We ran DFT (PBEsol) on La2O2Te in I4/mmm and found that its unit cell volume is 215.5 Å³ and its number of formula units Z is 2.

We ran rSCAN on TiTaWCu in No. 216 and found that its unit cell volume (16 atoms) is 249.4 Å³ and its volume per atom is 15.59 Å³.

When TiVGe2Si2 in No. 22 is calculated with PET-OMat-S (machine-learned potential), the unit cell volume is 347.1 Å³ and the number of atoms in the cell is 24.

We ran MACE-MPA-0+D3(BJ) (machine-learned potential) on MgCd3SeTe3 in No. 8 and found that its unit cell volume is 528.7 Å³, its number of formula units Z is 2 and its volume per atom is 33.05 Å³.

We ran DFT (PBE) on RbLaRu2O6 in No. 123 and found that its unit cell volume is 126.0 Å³ and its number of atoms in the cell is 10.

When In3AlAs4 in No. 115 is calculated with DFT (PBE), the unit cell volume (8 atoms) is 223.0 Å³.

We ran DFT (PBEsol) on GaB4P5 in No. 8 and found that its unit cell volume is 259.5 Å³, its number of formula units Z is 2 and its volume per atom is 12.97 Å³.

We ran rev-vdW-DF2 on WSn3S2Se6 in No. 10 and found that its unit cell volume (12 atoms) is 293.1 Å³.

When Y3O4 in No. 12 is calculated with DFT (r2SCAN), the unit cell volume (28 atoms) is 418.9 Å³ and the volume per atom is 14.96 Å³.

When SrPbGe2O6 in No. 123 is calculated with MACE-MPA-0 (machine-learned potential), the unit cell volume is 117.4 Å³ and the number of atoms in the cell is 10.

We ran SOGGA11 on CuSnAgIn in Pmm2 and found that its unit cell volume (Z = 2) is 172.4 Å³.

We ran DFT (r2SCAN) on Ta6C5 in No. 151 and found that its unit cell volume is 395.7 Å³ and its number of formula units Z is 3.

We ran MS2 on MgScTa in No. 107 and found that its unit cell volume is 123.7 Å³, its number of formula units Z is 2 and its volume per atom is 20.61 Å³.

We ran PET-OMat-S (machine-learned potential) on RbAgO in No. 139 and found that its unit cell volume is 612.9 Å³, its number of atoms in the cell is 24 and its volume per atom is 25.54 Å³.

We ran DFT (PBEsol) on Nb7VO20 in No. 71 and found that its unit cell volume (112 atoms) is 1541 Å³.

When Ba2CaWO6 in Fm-3m is calculated with DFT (PBEsol), the unit cell volume is 583.1 Å³ and the number of atoms in the cell is 40.

We ran DFT (PBE) on NiSi2 in Fm-3m and found that its unit cell volume (Z = 4) is 161.5 Å³ and its volume per atom is 13.46 Å³.

When Ta2Nb3CN4 in No. 187 is calculated with PET-OMat-S (machine-learned potential), the unit cell volume (10 atoms) is 111.6 Å³ and the volume per atom is 11.16 Å³.

We ran DFT (r2SCAN) on MoMnAs2 in No. 194 and found that its unit cell volume is 135.7 Å³ and its number of formula units Z is 2.

When tetragonal NaTaO3 in No. 127 is calculated with DFT (PBEsol), the unit cell volume is 119.3 Å³, the number of formula units Z is 2 and the volume per atom is 11.93 Å³.

When Ag2SnTe3 in No. 44 is calculated with SevenNet-0 (machine-learned potential), the unit cell volume (Z = 2) is 417.0 Å³.

When Mg2Rh in No. 139 is calculated with optB86b-vdW, the unit cell volume is 101.6 Å³, the number of formula units Z is 2 and the volume per atom is 16.94 Å³.

We ran SCAN on MnSe in P63/mmc (remark: not the ground state; doubtful: it relaxed to a cell whose proportions differ from the given one's by over 8%) and found that its unit cell volume is 82.53 Å³ and its number of atoms in the cell is 4.

We ran SCAN+rVV10 on GaSb4P2As3 in No. 119 and found that its unit cell volume is 548.7 Å³ and its number of atoms in the cell is 20.

We ran DFT (r2SCAN) on Pd13Be11Al2 in Cmmm and found that its unit cell volume (Z = 2) is 605.3 Å³.

We ran r²SCAN+rVV10 on SrSb5 in No. 12 and found that its unit cell volume is 362.8 Å³ and its number of formula units Z is 2.

When CrIrSi2 in No. 14 is calculated with DFT (r2SCAN), the unit cell volume is 208.2 Å³, the number of atoms in the cell is 16 and the volume per atom is 13.01 Å³.

We ran BEEF-vdW on chalcopyrite CdSnAs2 and found that its unit cell volume is 482.2 Å³ and its number of formula units Z is 4.

When In5NP2As2 in No. 160 is calculated with PET-OMAD-S (machine-learned potential), the unit cell volume (hexagonal axes) is 731.8 Å³ and the number of formula units Z is 3.

We ran r²SCAN+rVV10 on Pb2AsAt in R-3m and found that its unit cell volume (hexagonal axes) is 400.4 Å³ and its number of atoms in the cell is 12.

We ran DFT (LDA) on RuWN2 in No. 156 and found that its unit cell volume is 44.04 Å³ and its number of formula units Z is 1.

When PbCd3Se2S2 in No. 5 is calculated with DFT (LDA), the unit cell volume (Z = 2) is 427.1 Å³.